crystal  symmetry  method  remark  net magnetization [μ_B/atom]
Tc2AlSi2  I4/mmm  r²SCAN  -  0.05
Sc2O2(SO4)  C2/c  r2SCAN+rVV10  -  0.00
LiMgN  F-43m  HSE  -  0.00
Li2SrSnS4  I-42m  r²SCAN  -  0.00
Ho(IO3)3  P2_1/c  r2SCAN+D4  4f moments left out  0.00
Li2AlRhS4  P2_1/m  r²SCAN  -  0.00
GeB4O7  P1  r²SCAN  -  0.00
Sc2TcH2  I4/mmm  GGA-PBE  -  0.00
LaRe4Ge2  P4_2/mnm  r²SCAN  -  0.00
ordered MnSb0.5As0.5  P-6m2  r²SCAN  -  1.87
PbGeF4  P4/nmm  r2SCAN+rVV10  -  0.00
Li2HfTeO6  R3  r²SCAN  -  0.00